Computed values

Compound & Symmetry & Theory & Molar heat capacity C$_{p}$ at 300 K using the PBEsol functional [J/(mol K)] \\
\hline
yttrium platinum antimonide (YPtSb) & P6$_{3}$mc & PBEsol, quasi-harmonic to first order, at constant pressure, with the electrons' part, if any & 74.1 \\
Ca3LuPd4 & Im-3m & PBEsol, quasi-harmonic to first order, at constant pressure, with the electrons' part, if any & 200.8 \\
K$_{2}$LaClF$_{4}$ & P4/mmm & PBEsol, quasi-harmonic to first order, at constant pressure & 193.6 \\
LiZn$_{3}$ & P6$_{3}$/mmc & PBEsol, quasi-harmonic to first order, at constant pressure & 96.0 \\
Tc$_{3}$As$_{7}$ & Im$\bar{3}$m & PBEsol, quasi-harmonic to first order, at constant pressure, with the electrons' part, if any & 238 \\
YB$_{2}$C$_{2}$ & P4/mbm & PBEsol, quasi-harmonic to first order, at constant pressure, with the electrons' part, if any & 72.0 \\
ScHfIr$_{8}$ & Amm2 & PBEsol, quasi-harmonic to first order, at constant pressure & 247 \\
YSiB & P$\bar{6}$m2 & PBEsol, quasi-harmonic to first order, at constant pressure & 59.7 \\
Tl$_{4}$Te$_{3}$ & I$\bar{4}$3d & PBEsol, quasi-harmonic to first order, at constant pressure, with the electrons' part, if any & 186.2 \\
ZrMoP & P$\bar{6}$2m & PBEsol, quasi-harmonic to first order, at constant pressure, with the electrons' part, if any & 67.8 \\
ScCuGe & P-62m & PBEsol, quasi-harmonic to first order, at constant pressure, with the electrons' part, if any & 71.7 \\
InMo$_{3}$Te$_{3}$ & P6$_{3}$/m & PBEsol, quasi-harmonic to first order, at constant pressure, with the electrons' part, if any & 170.8 \\
Th$_{2}$Ge & I4/mcm & PBEsol, quasi-harmonic to first order, at constant pressure & 75.0 \\
cristobalite-type boron orthophosphate (BPO4) & - & PBEsol, quasi-harmonic to first order, at constant pressure & 79.8 \\
SrAlSiN3 & P21 & PBEsol, quasi-harmonic to first order, at constant pressure & 100.8 \\
Li4ZrTiN4 & P2 & PBEsol, quasi-harmonic to first order, at constant pressure, with the electrons' part, if any & 179 \\
SrTiN$_{2}$ & P4/nmm & PBEsol, quasi-harmonic to first order, at constant pressure & 78.4 \\
NaCl-type lanthanum monoxide (LaO) & - & PBEsol, quasi-harmonic to first order, at constant pressure, with the electrons' part, if any & 46.4 \\
ZnHf(BO$_{3}$)$_{2}$ & R$\bar{3}$ & PBEsol, quasi-harmonic to first order, at constant pressure & 164 \\
Sm2TlGe2 & P4/mbm & PBEsol, quasi-harmonic to first order, at constant pressure, with the electrons' part, if any & 125.5 \\
Heusler Ru$_{2}$NbAl & - & PBEsol, quasi-harmonic to first order, at constant pressure & 91.6 \\
LiCuAl & P$\bar{6}$2m & PBEsol, quasi-harmonic to first order, at constant pressure & 67.8 \\
Ta$_{3}$C$_{2}$N & R$\bar{3}$m & PBEsol, quasi-harmonic to first order, at constant pressure, with the electrons' part, if any & 112.2 \\
CaLaRu$_{4}$Si$_{4}$ & P4/mmm & PBEsol, quasi-harmonic to first order, at constant pressure, with the electrons' part, if any & 226 \\